Task: estimate the HSE06 hybrid DFT result for YMnCuAs2 [I-4m2, no. 119] (remark: not the ground state; doubtful: it includes the strain energy of another functional's geometry).
Answer: E_f -0.66 eV/atom